First-principles data

PET-OMAD-S (machine-learned potential) run on Li3Au (space group Fm-3m, #225), +3% [001] uniaxial strain, lateral dimensions fixed finished: strain energy = 1.583 meV per atom, axial stress under uniaxial loading (tensile positive) = 1.090 GPa
DFT (LDA) run on alpha-GeTe (space group R3m), +3% biaxial strain in the (11-20) plane, other dimensions held finished: strain energy = 15.92 meV per atom, average of the two in-plane principal stresses (tension taken as positive) = 2.918 GPa
DFT-PBE run on BN (space group F-43m, #216), uniaxial strain ∥ [110]: -1.5% finished: strain energy = 4.046 meV per atom, axial stress under uniaxial loading (tensile positive) = -13.90 GPa
DFT-PBE run on zinc-blende BeS (space group F-43m, #216), uniaxial strain ∥ [111]: +1.5% finished: strain energy = 1.733 meV per atom, axial stress under uniaxial loading (tensile positive) = 2.772 GPa
DFT-PBEsol run on O3-NaCoO2 (space group R-3m), +2.4% uniaxial strain along [1-100] finished: strain energy = 4.557 meV per atom, axial stress under uniaxial loading (tensile positive) = 6.647 GPa
DFT-r2SCAN run on InAlP2 (space group P-4m2, #115), -3.6% [100] uniaxial strain, lateral dimensions fixed finished: strain energy = 14.33 meV per atom, axial stress under uniaxial loading (tensile positive) = -5.620 GPa
Tersoff (force field) run on SC16 GaAs (space group Pa-3, #205), (111) biaxial strain, ε∥ = +3%, ε⊥ = 0 finished: strain energy = 13.65 meV per atom, average of the two in-plane principal stresses (tension taken as positive) = 4.236 GPa
PET-OMAD-S (machine-learned potential) run on delafossite CuGaO2 (space group R-3m, #166), (0001) plane strained biaxially by +2% finished: strain energy = 7.182 meV per atom, average of the two in-plane principal stresses (tension taken as positive) = 5.095 GPa
SevenNet-l3i5 (machine-learned potential) run on fcc Pt, (001) biaxial strain, ε∥ = +3%, ε⊥ = 0 finished: strain energy = 41.32 meV per atom, average of the two in-plane principal stresses (tension taken as positive) = 12.86 GPa
DFT-PBE run on Mg2PBr (space group R3m), -3% biaxial strain in the (11-20) plane finished: strain energy = 6.000 meV per atom, average of the two in-plane principal stresses (tension taken as positive) = -1.152 GPa
PBE+D3 run on InGaN2 (space group R-3m, #166), (0001) plane strained biaxially by -3% finished: strain energy = 29.78 meV per atom, average of the two in-plane principal stresses (tension taken as positive) = -14.84 GPa
PET-OMat-S (machine-learned potential) run on cubic BAs (space group F-43m), -1.6% biaxial strain in the (111) plane finished: strain energy = 8.013 meV per atom, average of the two in-plane principal stresses (tension taken as positive) = -5.863 GPa
PBEsol+D3 run on B3 BeTe, (001) plane strained biaxially by -1.6% finished: strain energy = 3.884 meV per atom, average of the two in-plane principal stresses (tension taken as positive) = -1.784 GPa
PET-MAD-S 1.6 (machine-learned potential) run on C (space group Fd-3m), +1% biaxial strain in the (001) plane finished: strain energy = 3.605 meV per atom, average of the two in-plane principal stresses (tension taken as positive) = 10.32 GPa
PET-OMAD-S (machine-learned potential) run on BeZnS2 (space group P3m1, #156), uniaxial strain ∥ [0001]: +1% finished: strain energy = 0.915 meV per atom, axial stress under uniaxial loading (tensile positive) = 1.716 GPa
DFT (LDA) run on antifluorite Rb2Te (space group Fm-3m, #225), -3% [001] uniaxial strain, lateral dimensions fixed finished: strain energy = 3.802 meV per atom, axial stress under uniaxial loading (tensile positive) = -0.727 GPa